Computed values

Task: estimate the r²SCAN result for AuCuSi (space group F-43m, #216).
Answer: conventional cell volume (Z = 4) 189.4 Å³